Computed values

Compound, Symmetry, Theory, Remark, Result
Na2B2ZrO6, #166, DFT-PBEsol, without LO-TO splitting, maximum zone-center phonon frequency (no LO-TO splitting) 1229 1/cm
Ca4Mn2Al2O11, #69, r2SCAN+U, -, E_hull 43 meV/atom; mass per unit volume 4.02 g/cm3